r2SCAN run on CrMnNa2Se4 [P2/m] finished: energy above hull = 3 meV/atom, cohesive energy = 3.43 eV/atom, states at Fermi level = 0.24 per eV per atom, unenhanced Sommerfeld coefficient = 4.48 mJ/(mol K²), density = 4.62 g/cm³
r2SCAN run on Ni6RuW2 [C2/m] finished: energy above hull = 80 meV/atom, cohesive energy = 5.56 eV/atom, states at Fermi level = 0.75 per eV per atom, unenhanced Sommerfeld coefficient = 15.84 mJ/(mol K²), density = 12.66 g/cm³, formation energy with spin-orbit coupling = 0.021 eV/atom